DFT results

formula  space group  case  method  remark  result  experimental value
Ni1 Pt1 Ti2  #123  -  DFT-r2SCAN  -  mean Ti spin moment together with the spin it induces in its surroundings 0.66 μB  -
Co3Mn3Nb2O16  P1  -  r2SCAN+U  -  MFA critical temperature T<sub>c</sub> 68 K; paramagnetic Curie temperature θ<sub>p</sub> 54 K; magnon bandwidth W 34 meV  -
LiBa2CuBi2  P-6m2  -  PET-MAD-S 1.6+D3(BJ) (machine-learned potential)  without LO-TO splitting  highest optical phonon frequency at Γ 359 cm-1  -
Cu1 Fe1 Li1 O4  #74  -  r2SCAN+U  -  splitting between the top valence band and the next same-spin band 0.00 eV  -
tetragonal ZrO<sub>2</sub>  -  interstitial fluorine diffusion, q=-1  RPA+ on r2SCAN's orbitals  With this defect the whole of the smaller supercell can distort from the tetragonal structure, and fall in r2SCAN by 0.4 eV; this method missed its lab check  E<sub>m</sub> (3D) 1.34 eV  -
C<sub>4</sub>H<sub>4</sub>Br<sub>2</sub>O<sub>4</sub>  #14  -  r2SCAN+rVV10  -  DOS effective mass m<sub>d</sub>* of the conduction band 5.2 m₀; CB effective density of states at 300 K 3e+20 cm⁻³; energy of the next conduction band above the lowest one 0.00 eV; effective mass of a hole (m*<sub>h</sub>) 4.8 m₀; density-of-states mass m<sub>d</sub>* for holes 4.3 m₀; effective density of states at the valence band edge at 300 K 2.2e+20 cm⁻³  -
Ba2 In6 Mg1  #164  (10-11) facet, terminated by Mg over 2 In  DFT-r2SCAN  -  E<sub>vac</sub> − E<sub>F</sub> 3.78 eV  -
Pd12 Ti1 Y3  #123  -  DFT-r2SCAN  -  bare conduction-electron plasma energy E<sub>p</sub> 3.76 eV; ħω of the lowest plasmon 9.45 eV; solar energy absorption of an opaque layer 48 %; luminous transmittance T<sub>lum</sub> for a 10 nm thin film 20 %; spectral width of the indefinite-permittivity range 0.00 eV; ⟨ε<sub>2</sub>^inter⟩ (800–2500 nm) 13  -
monoclinic Ba<sub>3</sub>P<sub>14</sub>(010)/cubic MgSe<sub>2</sub>(100) junction  -  -  r2SCAN+rVV10  -  work per unit area to separate the interface into two free surfaces 0.440 J/m²; minimum distance across the interface d<sub>min</sub> 2.27 Å; interface dipole Δ -0.152 eV  -
Bi2 In1 Ti8  #12  -  DFT-r2SCAN  -  44 component of the elastic stiffness tensor in Voigt notation 47.1 GPa; 55 component of the elastic stiffness tensor in Voigt notation 37.3 GPa; 66 component of the elastic stiffness tensor in Voigt notation 67.3 GPa; 15 component of the elastic stiffness tensor in Voigt notation -8.1 GPa; 25 component of the elastic stiffness tensor in Voigt notation 27.9 GPa; 35 component of the elastic stiffness tensor in Voigt notation -13.2 GPa  -
Bi1 In1  #187  (11-20) facet, d<sub>slab</sub> = 12.0 Å  DFT-r2SCAN  -  E<sub>vac</sub> − E<sub>F</sub> 3.87 eV  -
O7 Pb1 V2  #205  window: 700 1400  DFT-r2SCAN  -  frequency of the most intense Raman mode in the 700–1400 cm⁻¹ range 772 cm-1; dS/dΩ of the strongest Raman line within 700–1400 cm⁻¹ 415.3 10⁻⁹ per cm and steradian; total Raman efficiency S<sub>tot</sub> in the 700–1400 cm⁻¹ window without LO lines 496.7 10⁻⁹ per cm and steradian; peak area of the strongest Raman mode in the 700–1400 cm⁻¹ region normalized to the area of the entire spectrum 25 %; frequency of the highest optical mode at q = 0 neglecting LO–TO splitting 1013 cm-1  -
Fe1 O5 Sc1 Sr2  #36  -  r2SCAN+U  -  average Bader volume of Sr 15.6 Å^3; average Bader volume of Fe 9.1 Å^3; average Bader volume of Sc 8.7 Å^3; average Bader volume of O 14.3 Å^3  -
Cr1 Ga1 Mn1  #107  -  DFT-r2SCAN  elastically unstable  11 component of the elastic stiffness tensor in Voigt notation 98.2 GPa; 12 component of the elastic stiffness tensor in Voigt notation 122 GPa; 13 component of the elastic stiffness tensor in Voigt notation 51.1 GPa; 33 component of the elastic stiffness tensor in Voigt notation 158 GPa; 44 component of the elastic stiffness tensor in Voigt notation 91.7 GPa; 66 component of the elastic stiffness tensor in Voigt notation 97.6 GPa  -
MgPdGa  P-62m  neutral Mg vacancy, Mg-rich  DFT-r2SCAN  -  unrelaxed defect formation energy 1.94 eV; net moment change 0.0 μB  -
La2 O8 Ti2 Zn1  #115  calculated at 300 K  DFT-r2SCAN  -  lattice thermal conductivity κ<sub>L</sub> 6.5 W/(m·K); κ<sub>lat</sub> without phonon-isotope scattering 6.5 W/(m·K); polycrystalline lattice thermal conductivity (100 nm grain size) 4.3 W/(m·K); thermal diffusivity α (lattice only) 2.6 mm²/s; isochoric heat capacity per unit volume 2.47 MJ/(m³ K); heat-capacity-weighted mean anharmonic linewidth relative to frequency (%) 2.6  -
Ba2 Ge1  #62  -  r2SCAN with spin–orbit coupling  The undoped crystal's own electrons and holes change the coefficient by 10 μV/K or more up to 10¹⁸ per cm³ at 300 K, up to 10¹⁹ at 600 K and up to 10²⁰ at 900 K, and the second set's often at heavier doping and lower temperature too. Those values, of which some even have their sign reversed, hang on the gap, and on giving electrons and holes the same relaxation time. r2SCAN usually makes a gap too narrow. HSE06 gives these bands a gap of 0.33 eV  undoped conductivity σ divided by scattering time τ at 300 K 0.030 ×10¹⁸ per Ω m s; undoped conductivity σ divided by scattering time τ at 600 K 0.48 ×10¹⁸ per Ω m s; undoped conductivity σ divided by scattering time τ at 900 K 1.6 ×10¹⁸ per Ω m s  -
Ba2 O3 Zn1  #15  nitrogen replacing oxygen, 4e site at (0, 0.41, 0.25), most favorable growth conditions for the defect  r2SCAN with HSE06 band edges  -  formation energy at the VBM for charge state 0 2.20 eV; formation energy at the VBM for charge state -1 4.28 eV  -
Bi1 Ga1 O3  #99  -  r2SCAN with spin–orbit coupling  -  spin-orbit-induced spin splitting in the valence band 15 meV; spin-splitting parameter α of the valence band 0.32 eV Å; conduction-band spin splitting 0.00 meV; spin-splitting coefficient α<sub>CB</sub> 0.15 eV Å  -
lorándite TlAsS<sub>2</sub>  -  using the r2SCAN-rVV10 relaxed structure  HISS  -  calculated lowest direct bandgap 2.63 eV  band gap = 1.8 eV (lorandite)
Au1 Cs1 H3 N1  #15  -  DFT-r2SCAN  -  average Bader volume of Cs 36.9 Å^3; average Bader volume of Au 39.1 Å^3; average Bader volume of N 19.0 Å^3; average Bader volume of H 4.2 Å^3  -
Cu2 Ga2 Hf1 Zr1  #187  -  DFT-r2SCAN  -  avg. Bader charge (Hf) 1.51 e; avg. Bader charge (Zr) 1.55 e; avg. Bader charge (Cu) -0.81 e; avg. Bader charge (Ga) -0.72 e  -
In2 Se6 Ta3  #187  -  r2SCAN+rVV10  -  Fermi-level DOS including spin-orbit effects 0.32 per eV per atom  -
Ba1 Cu2 Ge1 S3 Se1  #1  +1% biaxial strain parallel to (100)  r2SCAN0  -  calculated minimum direct energy gap 2.869 eV  -
ordered InAs<sub>0.25</sub>P<sub>0.75</sub>  #215  -  HSE06 with spin–orbit coupling  -  n<sub>i</sub>(600 K) 2.3e+14 cm⁻³; n<sub>i</sub>(900 K) 1.7e+16 cm⁻³  -
B3 Hf2  #63  -  r2SCAN+rVV10  -  Drude plasma frequency for E ∥ a 3.81 eV; plasma frequency for light polarized along b 3.88 eV; ω<sub>p</sub>,c 5.13 eV; ω<sub>p</sub> (maximum over directions) 5.13 eV  -
In2 Pd1 Si1 Sr1  #107  -  DFT-r2SCAN  -  avg. Bader charge (Sr) 1.41 e; avg. Bader charge (Pd) -1.05 e; avg. Bader charge (In) 0.17 e; avg. Bader charge (Si) -0.70 e  -
Ba1 O17 Sc4 Si5  #11  (010) facet, terminated by a half layer of O over ScO, from the bulk band edges  DFT-r2SCAN  -  surface ionization potential (IP) 7.94 eV  -
Ba3 La1 Te6 Y2  #12  -  r2SCAN+rVV10  -  bulk modulus K 47 GPa  -
Br6 Cl2 Ga2 Ge1  #147  -  r2SCAN+rVV10  -  formation energy -0.90 eV/atom  -
Ba4 La1 O12 Ru3  #8  -  DFT-r2SCAN  -  number of 5p electrons per barium atom in filled states 5.9; Ba 5p-band center vs. VBM (occupied states) -12.49 eV; number of 5d electrons per lanthanum atom in filled states 1.3; La 5d-band center vs. VBM (occupied states) -3.90 eV; number of 4f electrons per lanthanum atom in filled states 0.3; La 4f-band center vs. VBM (occupied states) -2.96 eV  -
SiGe(110) with a Hf<sub>5</sub>Ge<sub>3</sub> overlayer  -  -  r2SCAN with HSE06 band edges  -  electron injection barrier 0.39 eV; hole injection barrier 0.64 eV  -